DFT results

Compound	Space group	Functional	Calculated direct band gap [eV]
rhombohedral NiHfO₃	R3̄, No. 148	r2SCAN+U	4.15
cubic MgHg₃Te₄	P4̄3m, No. 215	HSE06	0.77
TlAgTe	Pnma	HSE06	1.24
monoclinic Sr₄SiI₄	C2/m, No. 12	HSE06	0.81